First-principles data

[DFT-r2SCAN] LiCaAl3N4 (space group I41/a, No. 88): C11 = 229 GPa, C12 = 115 GPa, C13 = 56.9 GPa, C33 = 277 GPa, C44 = 79.3 GPa, C66 = 117 GPa
[DFT-r2SCAN] Y2Co2SiC (space group Immm): C44 = 22.0 GPa, C55 = 33.8 GPa, C66 = 65.0 GPa
[DFT-r2SCAN] MgGaF5 (space group Immm): C44 = 5.8 GPa, C55 = 35.6 GPa, C66 = 12.1 GPa
[r²SCAN+rVV10] C4H2F2N2O3 (space group P212121): C11 = 22.9 GPa, C12 = 22.9 GPa, C13 = 10.4 GPa, C22 = 31.6 GPa, C23 = 16.5 GPa, C33 = 19.0 GPa